Q: What does r2SCAN give for ZrWFe4 (F-43m)?
A: The states at the Fermi level is 0.94 per eV per atom.

Task: estimate the r2SCAN result for Ti4TaC5 (I4/m).
Answer: colour CIELAB (L*) 73, colour CIELAB (a*) 0.00, colour CIELAB (b*) 0.00 and colour CIELAB (C*) 1

Task: estimate the r2SCAN+rVV10 result for amorphous As11Sb17Se61S11 (at.%) (remark: a learned potential made the glass; this method failed its lab check; its conductivities tend to be low).
Answer: Allen-Feldman thermal conductivity (600 K) 0.151 W/(m K)

Task: estimate the r2SCAN result for ordered Ba0.5Sr0.5WO4 (I-4m2).
Answer: elastic constant (C11) 115 GPa, elastic constant (C12) 21.1 GPa, elastic constant (C13) 36.3 GPa, elastic constant (C33) 140 GPa, elastic constant (C44) 17.8 GPa and elastic constant (C66) 2.6 GPa

Q: What does HSE06 give for MnSbSe (P21/c)?
A: The calculated gap of one spin is 1.17 eV.

Q: What does r2SCAN+rVV10 give for Ca4Bi2Te (I-42d) (300 K)?
A: The lattice thermal conductivity (a) is 1.4 W/(m K), the lattice thermal conductivity (b) is 1.4 W/(m K) and the lattice thermal conductivity (c) is 1.4 W/(m K).

Q: What does r2SCAN+D4 give for Sb4As2Te3 (P-3m1)?
A: The bulk modulus is 37 GPa.

Q: What does PET-MAD-S 1.6 (machine-learned potential) give for BaIr2Tl5 (Immm) (at 4.5 GPa)?
A: The volume is 24.3 Å³/atom.